First-principles data

crystal; symmetry; theory; result
Mg4AuCu; I422; DFT-HSE06; "cell volume 230.5 Å³; number of formula units Z 2; volume per atom 19.21 Å³"
NaCuTiF6; P312; MS1; "cell volume 111.5 Å³; number of formula units Z 1"